Calculated properties

With PBE, we obtain for orthorhombic BCo2Fe2Sm (space group Cmm2) a conventional cell volume of 310.3 Å³ and a number of atoms in the cell of 24. Calculations on monoclinic PuSSe (space group P21/c) with r2SCAN yield a unit-cell volume of 269.9 Å³ and a number of formula units Z of 4. With r²SCAN+rVV10, we obtain for orthorhombic BiCaLi (space group Pnma) a volume of the conventional unit cell (12 atoms) of 307.1 Å³. Calculations on monoclinic InSSiTe2 (space group C2) with r²SCAN+D3(BJ) yield a unit cell volume of 566.6 Å³ and a number of atoms in the cell of 20. Calculations on monoclinic MoO6Si2 (space group C2/c) with r²SCAN+U yield a unit-cell volume (36 atoms) of 442.4 Å³. With r2SCAN, we obtain for Ba3Ga3As (space group Imm2) a cell volume of 441.8 Å³ and a number of atoms in the cell of 14. With PBEsol, we obtain for trigonal AlBaGeH (space group P3m1) a cell volume (4 atoms) of 82.79 Å³. With r2SCAN, we obtain for V2O5 (space group Fdd2) a unit-cell volume (Z = 8) of 1118 Å³ and a volume per atom of 19.97 Å³.